Co3Al2B2 (Cmmm)
functional: DFT (PBEsol)
cell volume V (14 atoms): 133.7 Å³
volume per atom: 9.551 Å³